Calculated properties

At the DFT (PBEsol) level, Ga2In2PSb3 (space group P4mm) shows a density of 6.401 g/cm³, a mean distance to the nearest neighbour of 2.731 Å, a lattice constant a of 3.886 Å, a lattice constant c of 13.15 Å and a mean distance from the P site to its 6 nearest neighbours of 2.680 Å.
At the r2SCAN+rVV10 level, Si27.2Ca14O39.4N19.4 glass (remark: a learned potential made the glass) shows a density of 2.816 g/cm³, a Young's modulus of 102.593 GPa, a mean coordination of the cations of 4.701, a mean bond length of 2.004 Å and a formation energy of -2.480 eV/atom.
At the r2SCAN+rVV10 level, germanium-arsenic-selenium glass (10 at.% Ge, 17 at.% As and 73 at.% Se) (remark: a learned potential made the glass) shows a density of 4.26 g/cm³.
According to r2SCAN+U, FeGa2MnO12Rh4 (space group P1) has a density of 6.90 g/cm³ and an energy above competing phases of 23 meV/atom.
According to r2SCAN meta-GGA, AlBeO6ScTi (space group Pna21) has a density of 3.86 g/cm³ and a cohesive energy of 6.70 eV/atom.
At the r2SCAN meta-GGA level, NiBe2 intermetallic (space group I4/mmm) shows a density of 5.01 g/cm³, an energy above competing phases of 33 meV/atom, a cohesive energy of 4.40 eV/atom and a states at Fermi level of 0.29 per eV per atom.
At the r2SCAN meta-GGA level, Y5Ni2Au (space group I4/mcm) shows a density of 6.69 g/cm³.
At the r2SCAN meta-GGA level, Mn4Zn5Ga intermetallic (space group P4/m) shows a density of 7.23 g/cm³, a cohesive energy of 2.40 eV/atom and a states at Fermi level of 0.261 per eV per atom.
At the r2SCAN+rVV10 level, the rubidium lanthanum indium telluride RbLa4InTe4 (space group P-3m1) shows a density of 5.71 g/cm³, an energy above competing phases of 15 meV/atom, a cohesive energy of 4.60 eV/atom and a states at Fermi level of 0.51 per eV per atom.
According to r2SCAN meta-GGA, the yttrium zirconium oxide Y2ZrO5 (space group Cmc21) has a density of 4.63 g/cm³, an energy above competing phases of 49 meV/atom and a cohesive energy of 7.30 eV/atom.
At the r2SCAN+rVV10 level, germanium-tellurium-selenium glass (40 at.% Ge, 42 at.% Te and 18 at.% Se) (remark: a learned potential made the glass) shows a density of 5.15 g/cm³.
According to r2SCAN+rVV10, arsenic-tellurium-selenium glass (18 at.% As, 19 at.% Te and 63 at.% Se) (remark: a learned potential made the glass) has a density of 4.677 g/cm³, a Young's modulus of 15.559 GPa, a mean coordination of 2.220, a mean bond length of 2.479 Å and a formation energy of 0.040 eV/atom.
At the r2SCAN meta-GGA level, Co2Pt8Be7Ga3 (space group Pmmm) shows a density of 13.61 g/cm³, an energy above competing phases of 49 meV/atom, a cohesive energy of 5.13 eV/atom and a states at Fermi level of 0.22 per eV per atom.
At the r2SCAN+U level, Mg32CrV7O40 (space group P4/m) shows a density of 3.99 g/cm³ and an energy above competing phases of 26 meV/atom.
At the r2SCAN+rVV10 level, germanium-silicon-tellurium-selenium glass (5 at.% Ge, 11 at.% Si, 23 at.% Te and 61 at.% Se) (remark: a learned potential made the glass) shows a density of 4.347 g/cm³, a Young's modulus of 13.927 GPa, a mean coordination of 2.360, a mean bond length of 2.430 Å and a formation energy of -0.114 eV/atom.
According to r2SCAN meta-GGA, AlBMg2O5 (space group Pbam) has a density of 3.44 g/cm³, an energy above competing phases of 2 meV/atom and a cohesive energy of 6.07 eV/atom.